Computed values

tetragonal sodium thioantimonate [P-42$_{1}$c] / MS2 / unit-cell volume: 368.6 Å³ / number of atoms in the cell: 16
MgCd2Se2Te [Cm] / DFT (r2SCAN) / unit-cell volume (12 atoms): 360.3 Å³
Bi$_{2}$CdS$_{4}$ [I-42d] / PET-OMAD-S (machine-learned potential) / unit-cell volume (28 atoms): 720.7 Å³ / volume per atom: 25.74 Å³
NaMoCl$_{6}$ [R-3] / vdW-DF / unit-cell volume (hexagonal axes): 618.1 Å³ / number of atoms in the cell: 24
K$_{2}$SnF$_{6}$ (potassium hexafluorostannate) [P-3] / optB88-vdW / unit-cell volume (9 atoms): 134.8 Å³
rock-salt hafnium nitride / RPBE / unit-cell volume: 95.11 Å³ / number of formula units Z: 4 / volume per atom: 11.89 Å³
Ca$_{10}$CuAg [I4/mmm] / HISS / unit-cell volume: 912.9 Å³ / number of formula units Z: 2
ZrSe$_{2}$ (zirconium diselenide) [P-6m2] / rev-vdW-DF2 / unit-cell volume: 304.9 Å³ / number of atoms in the cell: 12
Sr$_{6}$ZrO$_{8}$ [Fm-3m] / DFT (PBEsol) / unit-cell volume: 1022 Å³ / number of formula units Z: 4
Mn$_{6}$RuPtC$_{2}$ [P4/mmm] / SevenNet-l3i5 (machine-learned potential) / unit-cell volume: 117.7 Å³ / number of formula units Z: 1 / volume per atom: 11.77 Å³
Ga2PAs [Cm] / GFN1-xTB (tight binding) / unit-cell volume (24 atoms): 586.1 Å³ / volume per atom: 24.42 Å³
PbRe2O6 [P-31m] / SevenNet-l3i5 (machine-learned potential) / unit-cell volume: 132.4 Å³ / number of atoms in the cell: 9
PbSn2HgS4 [P2/m] / PET-OMAD-S (machine-learned potential) / unit-cell volume: 185.9 Å³ / number of formula units Z: 1 / volume per atom: 23.24 Å³
TiMnCoSn [F-43m] / DFT (r2SCAN) / unit-cell volume (16 atoms): 241.6 Å³
RbBa$_{2}$P$_{5}$O$_{15}$ [Pc] / r2SCAN+rVV10 / unit-cell volume (Z = 2): 680.3 Å³
IrPt$_{3}$ [P4/mmm] / PET-OMAD-S (machine-learned potential) / unit-cell volume (Z = 1): 59.09 Å³
Fe$_{7}$Ni$_{9}$ [I4/mmm] / SevenNet-0 (machine-learned potential) (remark: not the ground state; doubtful: it relaxed to a cell whose proportions differ from the given one's by over 8%) / unit-cell volume (32 atoms): 359.2 Å³ / volume per atom: 11.22 Å³
zinc-blende gallium nitride [F-43m] / DFT (PBEsol) / unit-cell volume: 94.72 Å³ / number of atoms in the cell: 8
TaGe [P63/mmc] / PET-MAD-S 1.6 (machine-learned potential) / unit-cell volume (4 atoms): 86.37 Å³
CsRbTc$_{2}$F$_{12}$ [R-3m] / PET-MAD-S 1.6 (machine-learned potential) / unit-cell volume (hexagonal axes, 48 atoms): 821.2 Å³
Sr$_{2}$BeP$_{2}$ [Cmc2$_{1}$] / DFT (r2SCAN) / unit-cell volume (Z = 4): 496.0 Å³
YIrSi [Pnma] / DFT (r2SCAN) / unit-cell volume: 214.9 Å³ / number of formula units Z: 4
Ca$_{2}$Ga$_{3}$Zn [Cm] / DFT (r2SCAN) / unit-cell volume: 249.2 Å³ / number of formula units Z: 2
titanium dioxide(B) / DFT (PBEsol) / unit-cell volume (Z = 8): 284.3 Å³ / volume per atom: 11.84 Å³
LaNi [P6$_{3}$/mmc] / MACE-MPA-0 (machine-learned potential) / unit-cell volume (4 atoms): 93.60 Å³
ZnMn2O4 [I41/amd] / optB86b-vdW / unit-cell volume: 301.8 Å³ / number of atoms in the cell: 28
InGa4AlAs6 [Cm] / GFN1-xTB (tight binding) / unit-cell volume (24 atoms): 570.7 Å³ / volume per atom: 23.78 Å³
AuCu3-type GdSn$_{3}$ / HSE12s (remark: not the ground state) / unit-cell volume: 104.5 Å³ / number of formula units Z: 1
TlInSnCl$_{6}$ [P312] / r2SCAN+rVV10 / unit-cell volume (Z = 1): 280.5 Å³ / volume per atom: 31.17 Å³
Ba$_{6}$MgPbO$_{2}$ [Fm-3m] / hybrid DFT (HSE06) / unit-cell volume: 1359 Å³ / number of formula units Z: 4 / volume per atom: 33.97 Å³
NaMgBi [F-43m] / PET-OMAD-S+D3(BJ) (machine-learned potential) / unit-cell volume (12 atoms): 332.5 Å³ / volume per atom: 27.70 Å³
Nb$_{2}$CN [Pmm2] / DFT (PBE) / unit-cell volume (Z = 1): 44.99 Å³